Computed values

- ordered AgTe0.2Se0.8 (space group P-1): r²SCAN number of electrons in occupied 4d states per Ag atom 9.8, barycentre of the filled part of the Ag 4d band referenced to the Fermi energy -4.17 eV, number of electrons in occupied 5s states per Te atom 2.0, barycentre of the filled part of the Te 5s band referenced to the Fermi energy -11.47 eV, number of electrons in occupied 5p states per Te atom 3.5, barycentre of the filled part of the Te 5p band referenced to the Fermi energy -4.01 eV
- Hf2 O7 Ra3 (space group I4/mmm): r²SCAN average volume of radium atoms by Bader partitioning 26.4 Å3, average volume of hafnium atoms by Bader partitioning 9.9 Å3, average volume of oxygen atoms by Bader partitioning 14.3 Å3